Calculated properties

We ran r2SCAN on PdCuZn2 in Pmmn, No. 59 and found that its resistivity–mean free path product along the worst axis is 10.7 ×10⁻¹⁶ Ω m².
We ran r2SCAN+U on Ca2Co(BO3)2 in C2/m, No. 12 and found that its frequency of the highest phonon mode is 1419 cm^-1, its zone-center wavenumber ν_LO of the highest longitudinal mode is 1419 cm^-1, its average phonon frequency is 477 cm^-1, its Θ_D from the first moment of the phonon DOS is 915 K, its largest phonon DOS gap is 216 cm^-1 and its zero-point energy is 88.7 meV per atom.